Calculations on NiAs2S4 (space group C2/m) with r2SCAN+rVV10 yield a cell volume V (42 atoms) of 850.5 Å³ and a volume per atom of 20.25 Å³.